DFT results

compound  space group  theory  remark  total spin moment [μB per formula unit]
Co<sub>4</sub>Al  C2/m  vdW-DF  another spin order may be lower  5.38
CrB-type tantalum monoboride  -  DFT-r2SCAN  -  0.00
Ni<sub>2</sub>MoSe<sub>5</sub>  P-6m2  r2SCAN+rVV10  the magnetic order is undecided  0.94
Hf<sub>2</sub>Nb<sub>4</sub>Ge<sub>3</sub>C<sub>4</sub>  P-6m2  DFT-r2SCAN  -  0.00